DFT results

NbHfN3 in R-3 | HSE06+D3 | cell volume (hexagonal axes, Z = 6): 351.3 Å³ | volume per atom: 11.71 Å³
MgSc32Sb31 in Im-3m | r2SCAN meta-GGA | unit-cell volume (Z = 2): 3034 Å³ | volume per atom: 23.70 Å³